{"compound": "FeCrV2O8", "space_group": "C2/m", "method": "r2SCAN+U", "total magnetic moment per atom [μB/atom]": 0.00}
{"compound": "InAu₄Cu₄", "space_group": "#87", "method": "DFT (r2SCAN)", "Cu 3d electron count per atom (filled states)": 9.8, "normalized first moment of the occupied Cu 3d projected density of states about EF [eV]": -2.70, "Au 5d electron count per atom (filled states)": 9.7, "normalized first moment of the occupied Au 5d projected density of states about EF [eV]": -4.87, "In 5s electron count per atom (filled states)": 1.4, "normalized first moment of the occupied In 5s projected density of states about EF [eV]": -5.75}
{"compound": "BiCdP", "space_group": "#24", "method": "hybrid DFT (HSE06)", "N(E) within ~0.2 eV of EF [states/eV per atom]": 0.013}
{"compound": "Tl2ReF6", "space_group": "P-3m1", "method": "DFT (r2SCAN)", "volume [Å^3/atom]": 16.6}
{"compound": "Ba4Pd3", "space_group": "I-43d", "method": "DFT (r2SCAN)", "shear elastic modulus [GPa]": 11, "modulus of elasticity in tension [GPa]": 29}
{"compound": "Ag2SnSb", "space_group": "P21/m", "system": "neutral Ag vacancy (site 2 of 2), 32-atom cell", "method": "DFT (r2SCAN)", "N(E) within ~0.4 eV of EF [states/eV per atom]": 0.358}
{"compound": "SnMnZn₂Cu₂O₆", "space_group": "#6", "system": "start: HSE06", "method": "DFT (HSE06)", "HSE06 band gap before the G0W0 quasiparticle correction [eV]": 1.47}
{"compound": "Mo₃V₈", "space_group": "#12", "method": "DFT (r2SCAN)", "C44 [GPa]": 54.4, "C55 [GPa]": 74.0, "C66 [GPa]": 47.1, "C15 [GPa]": 5.4, "C25 [GPa]": -27.3, "C35 [GPa]": 18.2}